Computed values

tetragonal tungsten disilicide, H interstitial (H_i) / DFT-r2SCAN / interstitial hydrogen binding energy: -1.52 eV / volume change on inserting one H atom: 3.0 Å^3